First-principles data

We ran r²SCAN+rVV10 on cubic Hg₃MgSe₄ (space group P4̄3m) and found that its unit cell volume (8 atoms) is 225.8 Å³ and its volume per atom is 28.23 Å³.
When orthorhombic Na₂O₇Te₂ (space group Imma) is calculated with SevenNet-0 (machine-learned potential), the unit cell volume is 574.0 Å³ and the number of atoms in the cell is 44.
When orthorhombic GeHfO₈Si₂ (space group Immm) is calculated with WC, the unit cell volume (Z = 2) is 228.7 Å³ and the volume per atom is 9.527 Å³.
We ran DFT (PBEsol) on trigonal O₂Ti (space group P3₁21) and found that its unit cell volume is 176.8 Å³ and its number of atoms in the cell is 9.
We ran r²SCAN+rVV10 on hexagonal AgSeTl (space group P6̄2m) and found that its unit cell volume is 215.1 Å³ and its number of atoms in the cell is 9.
We ran r2SCAN meta-GGA on Cu3ScSe3 (space group R-3) and found that its unit cell volume (hexagonal axes, Z = 6) is 775.7 Å³ and its volume per atom is 18.47 Å³.
When tetragonal Cs₃NbO₈ (space group I4̄2m) is calculated with SevenNet-0 (machine-learned potential), the unit cell volume (Z = 2) is 488.7 Å³.
We ran rev-vdW-DF2 on rhombohedral GaRhSr₂ (space group R3m) and found that its unit cell volume (hexagonal axes) is 385.0 Å³ and its number of formula units Z is 3.